Simulation summary

According to r2SCAN meta-GGA, orthorhombic Ba₂In₃Sn (space group Pmm2) has an average net Bader charge per Ba atom of 1.27 e, an average net Bader charge per In atom of -0.55 e and an average net Bader charge per Sn atom of -0.88 e.